DFT results

* TiAl3-type NbGa₃(101) slab, terminated by Ga over Nb and, on the other side, terminated by Ga over Ga and Nb: r2SCAN meta-GGA avg. surface energy γ_s 1.72 J m⁻², average of the principal surface stresses (mean of both faces, tension positive) 1.4 N/m
* Co₂AlSi₂(10-10) slab [#164], terminated by Al over CoSi and, on the other side, terminated by CoSi over CoSi: r2SCAN meta-GGA avg. surface energy γ_s 1.94 J m⁻², average of the principal surface stresses (mean of both faces, tension positive) 2.2 N/m
* SrZrP₂(10-11) slab [#166], terminated by Sr over P and, on the other side, terminated by P over Zr: r2SCAN meta-GGA avg. surface energy γ_s 1.12 J m⁻², average of the principal surface stresses (mean of both faces, tension positive) 0.0 N/m
* SrRhGe3 [I4mm], (001) surface, ending in half a plane of Sr over Ge and, on the other side, ending in half a plane of Sr over Rh: r2SCAN meta-GGA avg. surface energy γ_s 1.19 J m⁻², average of the principal surface stresses (mean of both faces, tension positive) 0.7 N/m
* Zr9Mo4O3 [P63/mmc], (0001) surface, ending in 3 Zr over MoO3 and, on the other side, ending in Zr3Mo3 over 3 Zr: r2SCAN meta-GGA avg. surface energy γ_s 2.14 J m⁻², average of the principal surface stresses (mean of both faces, tension positive) 2.9 N/m
* La₂Zn₆Ge₃(11-21) slab [#189], terminated by a half-occupied layer of Zn over Ge and, on the other side, terminated by a half-occupied layer of Zn over 4 Zn: r2SCAN meta-GGA avg. surface energy γ_s 1.02 J m⁻², average of the principal surface stresses (mean of both faces, tension positive) 1.1 N/m
* Ni2B [I4/mcm], (110) surface, ending in Ni over 2 B and, on the other side, ending in 2 Ni over Ni: r2SCAN meta-GGA avg. surface energy γ_s 2.65 J m⁻², average of the principal surface stresses (mean of both faces, tension positive) 2.5 N/m
* Co3CuN [Pm-3m], (100) surface, ending in Co2N over CoCu and, on the other side, ending in CoCu over Co2N: r2SCAN meta-GGA avg. surface energy γ_s 2.02 J m⁻², average of the principal surface stresses (mean of both faces, tension positive) 3.0 N/m